Calculated properties

compound  symmetry  method  result
Ga2TeSe  R3m  PET-OMat-S+D3(BJ) (machine-learned potential)  unit cell volume (hexagonal axes) 325.6 Å³; number of formula units Z 3; volume per atom 27.13 Å³
Sr3LaMg4  P4/mmm  DFT (r2SCAN)  unit cell volume (Z = 1) 284.4 Å³
copper silver antimonide (CuAg₆Sb₂)  P-62m  DFT (r2SCAN)  unit cell volume 177.1 Å³; number of atoms in the cell 9
wurtzite SiC  -  DFT (r2SCAN)  unit cell volume 41.31 Å³; number of atoms in the cell 4; volume per atom 10.33 Å³
cadmium oxide (CdO)  P4/nmm  PBE+D3(BJ)  unit cell volume 55.61 Å³; number of atoms in the cell 4; volume per atom 13.90 Å³
TiTaAlN  P-6m2  DFT (PBEsol)  unit cell volume 106.2 Å³; number of formula units Z 2
intermetallic Pt₂CuAl  P4/mmm  DFT (r2SCAN)  unit cell volume (4 atoms) 55.00 Å³; volume per atom 13.75 Å³
intermetallic MnNbZn₄  F-43m  DFT (PBEsol)  unit cell volume (24 atoms) 330.5 Å³
BaPd(IO₃)₄  P1  optB88-vdW  unit cell volume (Z = 1) 294.8 Å³
zinc blende ZnO  -  vdW-DF2  unit cell volume (8 atoms) 104.2 Å³
Th₄N₂Bi₂SO  C222  DFT (r2SCAN)  unit cell volume 469.8 Å³; number of formula units Z 2
dysprosium cobalt nickel silicide (DyCo₈NiSi₂)  I4₁/amd  DFT (PBE)  unit cell volume (48 atoms) 582.2 Å³
Pb2Zn3S4Se  Imm2  LAK  unit cell volume 529.0 Å³; number of atoms in the cell 20
GeSi4  R3m  DFT (PBEsol)  unit cell volume (hexagonal axes) 615.8 Å³; number of formula units Z 6; volume per atom 20.52 Å³
Ba3CaZn2N2Sb2  Pm  DFT (PBEsol)  unit cell volume 262.8 Å³; number of formula units Z 1
SrMg2Ir4Si4  I-42m  DFT (PBEsol)  unit cell volume 391.1 Å³; number of atoms in the cell 22; volume per atom 17.78 Å³